Computed values

We ran DFT-HSE06 on the Si_C–F_i pair in 4H-SiC (remark: shallow levels aren't counted) and found that its max. stable charge state is 3 e and its lowest stable net charge is -1 e. We ran DFT-HSE06 on Ta on Hf's site next to a vacancy of Zr in HfZrO4 (space group Pc) (an ordered alloy) (remark: Ta_Hf–v_Zr(+1) can rearrange into a lower defect; the host may rearrange around Ta_Hf–v_Zr(+1); Ta_Hf–v_Zr can rearrange into a lower defect; shallow levels aren't counted) and found that its max. stable charge state is 1 e. When the V_O–V_O pair in ferroelectric orthorhombic HfO2 is calculated with DFT-HSE06 (remark: shallow levels aren't counted), the max. stable charge state is 4 e and the lowest stable net charge is -4 e. We ran DFT-HSE06 on the Sc_Al–Y_Al pair in AlN (remark: shallow levels aren't counted) and found that its max. stable charge state is 1 e and its lowest stable net charge is -1 e. We ran DFT-HSE06 on W on In's site next to a vacancy of Ga in InGaZnO4 (space group P2/m) (an ordered alloy) (remark: W_In–v_Ga can rearrange into a lower defect; shallow levels aren't counted) and found that its max. stable charge state is 2 e and its lowest stable net charge is -1 e. When the B_Si–Si_N pair in β-Si3N4 is calculated with DFT-HSE06 (remark: B_Si–Si_N can rearrange into a lower defect; shallow levels aren't counted), the max. stable charge state is 2 e. We ran DFT-HSE06 on F on O's site next to F on O's site in Si2N2O (space group Cmc21) (remark: shallow levels aren't counted) and found that its max. stable charge state is 2 e and its lowest stable net charge is -2 e. When the Si_C–C_i pair in diamond (C) is calculated with DFT-HSE06 (remark: shallow levels aren't counted), the max. stable charge state is 1 e and the lowest stable net charge is -2 e.